Calculated properties

Calculations on RuPdPtO6 (space group P312) with SCAN (remark: doubtful: it includes the strain energy of another functional's geometry) yield a mixing energy relative to RuPd₂O₆ and RuPt₂O₆ in the P3̄1m structure of -3.103 meV per atom.